DFT results

| Formula | Symmetry | Method | Result |
|---|---|---|---|
| ScCs3Br6 | Fm-3m | r2SCAN+rVV10 | cell volume (40 atoms) 1679 Å³ |
| Ga8P7As | P3m1 | r²SCAN | cell volume (16 atoms) 328.8 Å³ |
| In2Bi | P63/mmc | GGA-PBEsol | volume of the unit cell (Z = 2) 166.9 Å³ |
| InRhRuHf | F-43m | GGA-PBEsol | conventional cell volume (16 atoms) 259.2 Å³ |
| CrBe2O4H | R-3m | r2SCAN+rVV10 | unit cell volume (hexagonal axes, 24 atoms) 180.0 Å³ |
| RuCoMg2Ge2 | Ibam | r²SCAN | cell volume (24 atoms) 393.1 Å³ |
| SiGe5N8 | I-4 | GGA-PBEsol | unit cell volume 307.6 Å³; number of atoms in the cell 28 |
| Ra3O2F4 | Immm | r2SCAN+rVV10 | volume of the unit cell 378.5 Å³; number of formula units Z 2; volume per atom 21.03 Å³ |